ThNpS3 (space group Pnma)
functional: r2SCAN meta-GGA
unit-cell volume: 469.4 Å³
number of formula units Z: 4

AlB₄As₅ (space group No. 160)
functional: PET-MAD-S 1.6 (machine-learned potential)
unit-cell volume (hexagonal axes, 30 atoms): 460.0 Å³

LiCu₃Sn₂ (space group No. 164)
functional: AM05
unit-cell volume (Z = 2): 214.6 Å³
volume per atom: 17.88 Å³

Pr₃BiTe₂ (space group No. 65)
functional: r2SCAN+rVV10
unit cell volume: 799.4 Å³
number of atoms in the cell: 24
volume per atom: 33.31 Å³

Ga₃Sb₃Te₄Se₂ (space group No. 2)
functional: PET-OMAD-S (machine-learned potential)
unit cell volume: 319.0 Å³
number of atoms in the cell: 12
volume per atom: 26.58 Å³

Bi₂WO₆ (space group No. 150)
functional: r2SCAN meta-GGA
cell volume V: 391.0 Å³
number of formula units Z: 3

Cs₂KZrOBr₅ (space group No. 107)
functional: r2SCAN meta-GGA
unit cell volume: 708.7 Å³
number of formula units Z: 2

MgAu₃B (space group No. 221)
functional: LAK
unit-cell volume: 87.73 Å³
number of formula units Z: 1

Cs4SrI6 (space group R-3c)
functional: r2SCAN+rVV10
cell volume V (hexagonal axes, 66 atoms): 3358 Å³

V2Ru3Zn (space group P4/mmm)
functional: rev-vdW-DF2
volume of the conventional unit cell: 80.90 Å³
number of formula units Z: 1

Be5Ti (space group P6/mmm)
functional: optPBE-vdW
volume of the unit cell (Z = 1): 57.07 Å³
volume per atom: 9.511 Å³

RbMoS₂ (space group No. 11)
functional: r2SCANh
volume of the unit cell: 182.8 Å³
number of formula units Z: 2

CuAuTe₄ (space group No. 13)
functional: r2SCAN+rVV10
cell volume (Z = 2): 320.3 Å³
volume per atom: 26.69 Å³

L21 MnNi₂Al
functional: DFT-LDA
conventional cell volume: 179.4 Å³
number of atoms in the cell: 16

AgCuCdSiS₄ (space group No. 82)
functional: r2SCAN meta-GGA
cell volume (16 atoms): 329.0 Å³

Hg4ZnTe5 (space group Imm2)
functional: DFT-LDA
unit cell volume: 643.9 Å³
number of formula units Z: 2